First-principles data

crystal & symmetry & functional & remark & result \\
\hline
GeSeS & C2/m & r2SCAN+rVV10 & - & cell volume (Z = 4) 330.4 Å³; volume per atom 27.53 Å³ \\
Cu3Si2 & R-3m & vdW-DF2 & - & cell volume V (hexagonal axes, 15 atoms) 207.9 Å³ \\
Cs2AlF5 (dicesium pentafluoroaluminate) & P4/mmm & PET-MAD-S 1.6+D3(BJ) (machine-learned potential) & - & unit cell volume 163.0 Å³; number of formula units Z 1 \\
Sn2TiSe4Te2 & C2/m & r2SCAN+D3(BJ) & - & unit cell volume (18 atoms) 478.7 Å³ \\
In3AlO6 & R32 & DFT-PBEsol & - & cell volume V (hexagonal axes) 698.5 Å³; number of formula units Z 6 \\
Y3Hg2Ga4 & P-62m & DFT-r2SCAN & - & cell volume V 194.0 Å³; number of atoms in the cell 9 \\
AuIn3P2Se2 & P-4m2 & DFT-r2SCAN & - & volume of the conventional unit cell (Z = 1) 213.8 Å³ \\
cubic diamond (carbon) & - & PET-OMAD-S+D3(BJ) (machine-learned potential) & - & volume of the conventional unit cell 44.51 Å³; number of atoms in the cell 8 \\
Ba4Ge & I4/m & DFT-PBEsol & - & volume of the conventional unit cell (Z = 2) 463.8 Å³; volume per atom 46.38 Å³ \\
RuH3 & Pm-3m & rMS-RPBEl & - & unit-cell volume 22.11 Å³; number of atoms in the cell 4 \\
MgMnO2 & C2/c & PBE+U & - & volume of the unit cell (32 atoms) 338.6 Å³ \\
Ta2MoLi & P4/mmm & r2SCAN+SOC & - & volume of the conventional unit cell (4 atoms) 64.39 Å³ \\
D023 hafnium trialuminide & - & PBE0 & - & unit cell volume 271.4 Å³; number of atoms in the cell 16 \\
Zn4Cu3 & I4/mmm & DFT-PBEsol & - & unit cell volume 176.1 Å³; number of atoms in the cell 14 \\
Mg3Y2Mn & P4/mmm & DFT-r2SCAN & doubtful: it relaxed to a cell whose proportions differ from the given one's by over 8% & conventional cell volume 148.4 Å³; number of formula units Z 1; volume per atom 24.73 Å³ \\
zinc-blende indium monophosphide & F-43m & r2SCAN+D3(BJ) & - & unit cell volume (Z = 4) 202.9 Å³; volume per atom 25.36 Å³ \\